formula & symmetry & method & remark & magnetic moment [μB per atom] \\
\hline
Y3BiS6 & C2/m, monoclinic & r²SCAN+rVV10 & - & 0.00 \\
Sr5Fe2O9 & I4/mmm & r²SCAN & the magnetic order is undecided & 0.49 \\